Within r²SCAN, Hf2IrRh5 (Pbam, no. 55) is found to have a first-neighbor distance r(Hf–Rh) of 2.76 Å, a first-neighbor distance r(Rh–Ir) of 2.76 Å and a minimum Rh–Rh interatomic distance of 2.77 Å.

Ba2CuMn2F14 (C2/c) was studied in r2SCAN+U, where its first-neighbor distance r(Mn–F) equals 1.77 Å, its first-neighbor distance r(Cu–F) equals 1.82 Å and its first-neighbor distance r(Ba–F) equals 2.58 Å.

Within r²SCAN, KLaO6Ti2 (C2/c, no. 15) is found to have a first-neighbor distance r(Ti–O) of 1.76 Å, a first-neighbor distance r(La–O) of 2.34 Å and a first-neighbor distance r(K–O) of 2.81 Å.

BaLaNiSe3 (Cmcm, no. 63) was studied in r2SCAN+rVV10, where its first-neighbor distance r(Ni–Se) equals 2.45 Å, its first-neighbor distance r(La–Se) equals 2.94 Å and its first-neighbor distance r(Ba–Se) equals 3.28 Å.

Ga5Ru3Sc2 (C2/c, no. 15) was studied in r²SCAN, where its first-neighbor distance r(Ru–Ga) equals 2.44 Å and its first-neighbor distance r(Sc–Ru) equals 2.73 Å.

Within r²SCAN, AcAlH6 (R-3m) is found to have a first-neighbor distance r(Al–H) of 1.73 Å and a first-neighbor distance r(Ac–H) of 2.53 Å.

CuMoO4 (P-1, no. 2) was studied in r2SCAN+U, where its first-neighbor distance r(Mo–O) equals 1.70 Å and its first-neighbor distance r(Cu–O) equals 1.91 Å.

C3H4KN3O4 (C2/m, no. 12) was studied in r2SCAN+rVV10, where its first-neighbor distance r(O–H) equals 0.97 Å, its first-neighbor distance r(N–H) equals 1.03 Å, its first-neighbor distance r(C–O) equals 1.22 Å, its first-neighbor distance r(C–N) equals 1.34 Å and its first-neighbor distance r(K–O) equals 2.66 Å.

Within r²SCAN, LiLuO8W2 (P2/c, no. 13) is found to have a first-neighbor distance r(W–O) of 1.78 Å, a first-neighbor distance r(Li–O) of 2.02 Å and a first-neighbor distance r(Lu–O) of 2.18 Å.

Within r2SCAN+U, Mn4O9P2 (P2_1/c, no. 14) is found to have a first-neighbor distance r(P–O) of 1.52 Å and a first-neighbor distance r(Mn–O) of 1.99 Å.

Within r2SCAN+rVV10, Ba5RhSb2 (Pbam, no. 55) is found to have a first-neighbor distance r(Ba–Rh) of 2.95 Å and a first-neighbor distance r(Ba–Sb) of 3.50 Å.

Au8Y (I4/mmm, no. 139) was studied in r²SCAN, where its minimum Au–Au interatomic distance equals 2.88 Å and its first-neighbor distance r(Y–Au) equals 2.93 Å.

Ga2MgPt4Sc (P4/mmm, no. 123) was studied in r²SCAN, where its first-neighbor distance r(Mg–Pt) equals 2.72 Å, its first-neighbor distance r(Pt–Ga) equals 2.72 Å and its first-neighbor distance r(Sc–Pt) equals 2.75 Å.

Within r2SCAN+U+rVV10, Br6CuKPu (C2/c, no. 15) is found to have a first-neighbor distance r(Cu–Br) of 2.52 Å, a first-neighbor distance r(Pu–Br) of 2.78 Å and a first-neighbor distance r(K–Br) of 3.20 Å.

Within r²SCAN, Tm2MoO6 (C2/c) is found to have a first-neighbor distance r(Mo–O) of 1.78 Å and a first-neighbor distance r(Tm–O) of 2.13 Å.

KNaO6 (P-1, no. 2) was studied in r²SCAN, where its minimum O–O interatomic distance equals 1.27 Å, its first-neighbor distance r(Na–O) equals 2.42 Å and its first-neighbor distance r(K–O) equals 2.68 Å.

Within r²SCAN, AlIn2La9 (P4/mmm, no. 123) is found to have a first-neighbor distance r(La–Al) of 3.52 Å, a minimum La–La interatomic distance of 3.52 Å and a first-neighbor distance r(La–In) of 3.57 Å.

K2Nb2O7Ra (I4/mmm, no. 139) was studied in r²SCAN, where its first-neighbor distance r(Nb–O) equals 1.83 Å, its first-neighbor distance r(K–O) equals 2.73 Å and its first-neighbor distance r(Ra–O) equals 2.86 Å.

C14H10N2O (P2_1, no. 4) was studied in r2SCAN+rVV10, where its first-neighbor distance r(H–O) equals 1.01 Å, its first-neighbor distance r(C–H) equals 1.08 Å, its first-neighbor distance r(C–N) equals 1.16 Å, its first-neighbor distance r(C–O) equals 1.33 Å and its minimum C–C interatomic distance equals 1.38 Å.

Within r²SCAN, AuIn2Y (Cmcm, no. 63) is found to have a first-neighbor distance r(Au–In) of 2.82 Å and a first-neighbor distance r(Y–Au) of 3.12 Å.

Co5Sn4Zr18 (Pm, no. 6) was studied in r²SCAN, where its first-neighbor distance r(Zr–Co) equals 2.54 Å and its first-neighbor distance r(Zr–Sn) equals 2.98 Å.

Fe16SiC4 (C2/m) was studied in r²SCAN, where its first-neighbor distance r(Fe–C) equals 1.96 Å and its first-neighbor distance r(Fe–Si) equals 2.42 Å.

SrLaGa (Pnma) was studied in r²SCAN, where its first-neighbor distance r(La–Ga) equals 3.10 Å and its first-neighbor distance r(Sr–Ga) equals 3.34 Å.

MgO4Te (P2/c, no. 13) was studied in r²SCAN, where its first-neighbor distance r(Te–O) equals 1.84 Å and its first-neighbor distance r(Mg–O) equals 2.02 Å.

Ca3RhZn (Pmmn) was studied in r²SCAN, where its first-neighbor distance r(Rh–Zn) equals 2.46 Å and its first-neighbor distance r(Ca–Rh) equals 2.91 Å.

O4PSrTl (P2_1/m, no. 11) was studied in r2SCAN+rVV10, where its first-neighbor distance r(P–O) equals 1.54 Å, its first-neighbor distance r(Sr–O) equals 2.47 Å and its first-neighbor distance r(Tl–O) equals 2.68 Å.

AsNb (I4_1md, no. 109) was studied in r²SCAN, where its first-neighbor distance r(Nb–As) equals 2.62 Å.

AgNiS4 (P2/c, no. 13) was studied in r²SCAN, where its minimum S–S interatomic distance equals 2.07 Å, its first-neighbor distance r(Ni–S) equals 2.18 Å and its first-neighbor distance r(Ag–S) equals 2.53 Å.

Rh3PdSb2 (Pmc21) was studied in r²SCAN, where its first-neighbor distance r(Rh–Sb) equals 2.56 Å and its first-neighbor distance r(Pd–Sb) equals 2.70 Å.

Rh6ScZr (P6_3/mmc, no. 194) was studied in r²SCAN, where its minimum Rh–Rh interatomic distance equals 2.71 Å, its first-neighbor distance r(Sc–Rh) equals 2.76 Å and its first-neighbor distance r(Zr–Rh) equals 2.78 Å.

RhTeS (P21/c) was studied in r²SCAN, where its first-neighbor distance r(Rh–S) equals 2.41 Å and its first-neighbor distance r(Rh–Te) equals 2.63 Å.

RbErSeS (R3m) was studied in r2SCAN+rVV10, where its first-neighbor distance r(Er–S) equals 2.75 Å, its first-neighbor distance r(Er–Se) equals 2.84 Å and its first-neighbor distance r(Rb–S) equals 3.31 Å.